DFT results

At the HSE06 hybrid DFT level, AuRbCs4O2S (space group P4/mmm, #123) shows a formation energy from the elements of -0.99 eV atom⁻¹.

According to r2SCAN meta-GGA, CoYBC (space group P4/nmm, #129) has a formation energy from the elements of -0.44 eV atom⁻¹.